First-principles data

tetragonal Ag$_2$ReCl$_6$ in I4/m | r2SCAN+rVV10 | unit cell volume (Z = 2) 461.5 Å³